DFT results

When NaICl2 (space group R-3m, no. 166) is calculated with PET-OMat-S (machine-learned potential) (remark: doubtful: the cell is unstable against strain in DFT), the elastic stiffness coefficient c11 is 5.85 GPa, the elastic stiffness coefficient c12 is 22.63 GPa, the elastic stiffness coefficient c13 is 3.08 GPa, the elastic stiffness coefficient c33 is 11.73 GPa and the elastic stiffness coefficient c44 is 4.65 GPa. When BaPd5Al2 (space group Immm, no. 71) is calculated with r2SCAN meta-GGA, the formation energy per atom is -0.7 eV atom⁻¹. We ran r2SCAN+rVV10 on Zr3VS8 (space group R-3m, no. 166) and found that its Js is 0.044 T. When Mn2Co3Al (space group P-3m1, no. 164) is calculated with r2SCAN meta-GGA, the formation energy per atom is -0.3 eV atom⁻¹. We ran r2SCAN meta-GGA on Ni4Ge3Si (space group P21/m) and found that its Ni a-axis RMS displacement at 298 K is 0.069 angstrom, its r.m.s. amplitude of vibration of nickel parallel to the b axis at 298 K is 0.080 angstrom, its Ni c-axis RMS displacement at 298 K is 0.071 angstrom, its Ge a-axis RMS displacement at 298 K is 0.071 angstrom, its r.m.s. amplitude of vibration of germanium parallel to the b axis at 298 K is 0.071 angstrom and its Ge c-axis RMS displacement at 298 K is 0.074 angstrom. We ran r2SCAN meta-GGA on TiFe2Pd6 (space group Fmmm, no. 69) and found that its per-atom electron population of the occupied Ti(3d) states is 2.7, its titanium 3d band centre (filled states only, Fermi level at zero) is -2.86 eV, its per-atom electron population of the occupied Fe(3d) states is 6.4, its iron 3d band centre (filled states only, Fermi level at zero) is -3.91 eV, its per-atom electron population of the occupied Pd(4d) states is 9.3 and its palladium 4d band centre (filled states only, Fermi level at zero) is -3.21 eV. When C2H8Hg3NSb3Se8 (space group Aem2) is calculated with r2SCAN+rVV10, the electron mass parallel to the c-axis is 0.74 m_e, the electron effective mass along b is 0.99 m_e and the effective electron mass in the a direction is 1.1 m_e. We ran r2SCAN+D3(BJ)-ATM on Ba3Br5Cl (space group Amm2, no. 38) and found that its mean electronic dielectric constant ε∞ is 3.413 and its zero-frequency electronic refractive index (directional average) is 1.847. When a nearest-neighbor Si(Ga)–Sn(In) pair in CuAu-I ordered In0.5Ga0.5As (compositionally ordered alloy) is calculated with HSE06 hybrid DFT, the pair binding energy (positive = bound) for EF at the VBM is -0.27 eV, the pair binding energy (positive = bound) for EF at midgap is -0.27 eV, the pair binding energy (positive = bound) for EF at the CBM is -0.27 eV and the pair binding energy (positive = bound) for neutral pair from neutral constituents is -0.27 eV. When Lu2BiSbO8 (space group C2, no. 5) is calculated with HSE06 hybrid DFT, the highest Γ-point phonon frequency of the simulation cell is 726.1 1/cm and the mixing enthalpy with respect to C2/c LuBiO4 and C2/c LuSbO4 is 6.842 meV/atom. When InGa2Te3 (space group C2/m, no. 12) is calculated with r2SCAN+D3(BJ), the atomic volume is 32 Å³ per atom. We ran DFT (PBEsol) on the point defect Bi(Pb) (site 1 of 2) in Pb3CdSn2S6 (space group P-1, no. 2) (1 out of 9) and found that its unit cell dimension a is 4.114 angstrom, its b lattice parameter is 8.190 angstrom, its c is 9.157 angstrom, its mean dopant–neighbour distance over the 6 closest atoms is 2.844 angstrom and its lattice volume change on a per-atom basis is 0.014 %. We ran r2SCAN+rVV10 on Ba6Rh2As (space group C2/m, no. 12) and found that its principal EFG component Vzz at the Rh site is -7.32 ×10²¹ V/m², its rhodium electric field gradient (EFG) asymmetry parameter is 0.56, its principal EFG component Vzz at the As site is -1.69 ×10²¹ V/m², its arsenic electric field gradient (EFG) asymmetry parameter is 0.62, its As quadrupolar coupling constant CQ (absolute value) is 12.7 MHz and its highest As NQR frequency is 6.73 MHz. We ran PET-OMat-S (machine-learned potential) on ordered InGaS2.5Se0.5 (space group C2, no. 5) and found that its bulk modulus is 71 GPa. We ran r2SCAN meta-GGA on Ni12AlGe3 (space group P4/mmm, no. 123) and found that its Ni-3d N(EF) per eV per Ni atom is 0.70, its Al-3p N(EF) per eV per Al atom is 0.049, its Ge-4s N(EF) per eV per Ge atom is 0.009 and its Ge-4p N(EF) per eV per Ge atom is 0.068. We ran r2SCAN+SOC on positive charge carriers (holes) in BaZn2O3 (space group Immm, no. 71) and found that its Seebeck coefficient at 600 K and a carrier concentration of 1e+18 cm⁻³ is 701 uV/K, its Seebeck coefficient at 600 K and a carrier concentration of 1e+19 cm⁻³ is 503 uV/K, its Seebeck coefficient at 600 K and a carrier concentration of 1e+20 cm⁻³ is 306 uV/K and its Seebeck coefficient at 600 K and a carrier concentration of 1e+21 cm⁻³ is 119 uV/K. When BaCu4As3 (space group P4/mmm, no. 123) is calculated with r2SCAN meta-GGA, the width of the hyperbolic frequency range is 0.00 eV and the average imaginary part of the interband relative permittivity (800–2500 nm) is 19. We ran r2SCAN+rVV10 on Cs2LiRuCl6 (space group P-3m1, no. 164) and found that its energy above the convex hull is 0.0 meV/atom, its E_coh per atom is 3.55 eV atom⁻¹ and its volumetric mass density is 3.73 g/cc. When TlAgZrCl6 (space group P-31c) is calculated with r2SCAN+rVV10, the Zr–Cl nearest-neighbor distance is 2.48 angstrom, the Ag–Cl nearest-neighbor distance is 2.74 angstrom and the Tl–Cl nearest-neighbor distance is 3.13 angstrom. When Cs3YF6 (space group I4/mmm, no. 139) is calculated with r2SCAN meta-GGA, the energy above the convex hull is 82 meV/atom, the E_coh per atom is 4.64 eV atom⁻¹ and the volumetric mass density is 3.95 g/cc. When the (3 0 -1) surface of ordered ZnTe0.5S0.5 (space group Cm, no. 8) is calculated with r2SCAN meta-GGA, the surface energy per unit area is 0.4 J/m2. We ran r2SCAN+rVV10 on a film of NiB (010) on MgO (100) (remark: this method failed a lab check: work of separation) and found that its work per unit area to separate the interface into two free surfaces is 1.45 J/m2. When wurtzite manganese monotelluride ((10-10)-plane biaxial strain: +1%) is calculated with LAK (remark: not the ground state), the maximum site-projected spin moment is 4.453 Bohr magnetons. Experimentally, unstrained MnTe (NiAs type, P63/mmc) has an ordered moment of 5 μB (for Mn). When the point defect N(O) in AgCuAl2O4 (space group P-6m2, no. 187) (Wyckoff position 2g (0, 0, 0.18), chemical potential limit giving the lowest defect formation energy) is calculated with r2SCAN with HSE06 band edges (remark: further charges may be stable), the E_form at the VBM (q = -1) is 5.14 eV.